Formula, Symmetry, Theory, Remark, Total magnetic moment [μB/formula unit]
Nb4Tc2O15, C2/c, r2SCAN meta-GGA, -, 0.00
LiZrCoPb, P42/mmc, HSE06 hybrid DFT, another spin order may be lower, 0.94
CsAgTe3, C2/c, r2SCAN+rVV10, -, 0.00
AgCoP2S6, C2, r2SCAN+rVV10, -, 0.00
Sr5Ni14B10, Fmmm, DFT (PBE), -, 0.00
Ba2Fe13O22, Cmce, AM05, another spin order may be lower, 48.48
Co3Cu4, R3, optB88-vdW, another spin order may be lower, 4.44
CdCrS2, R3m, DFT (PBEsol), another spin order may be lower, 4.0
CsLuSe2, P63/mmc, HSEsol, -, 0.00
MnFeCo2, P4/mmm, r2SCAN meta-GGA, -, 9.06
LiBaNbSe4, I222, r2SCANh, -, 0.00
RbNa5P2, Immm, LAK, -, 0.00
FeSi-type RuSi, P213, HSE06 hybrid DFT, -, 0.00
RuFe, R-3m, DFT (PBE), not the ground state, 1.97
PtCd7Si8As4P12, P1, r2SCANh, -, 0.00
orthorhombic CrVO4, Cmcm, PBE+U, other calculations of this phase find no net moment, 3.0
La2Co4SbAs3, Amm2, WC, another spin order may be lower, 3.50
FePdNi4, C2/m, HSE06 hybrid DFT, -, 6.93
KAsS2, Cc, r2SCAN meta-GGA, -, 0.00
ZrTaO4, P21/c, r2SCAN meta-GGA, the magnetic order is undecided, 0.50
Ca4Bi4WO13, P4/m, r2SCAN+rVV10, -, 0.00
Ba2Nd2Fe4O11, Cmmm, r2SCAN+U, 4f moments left out, 0.00
LaGa2P3, Cmc21, r2SCAN+rVV10, -, 0.00
Li4Fe3Cr3Sb2O16, Cm, r2SCAN+U, the magnetic order is undecided, 8.00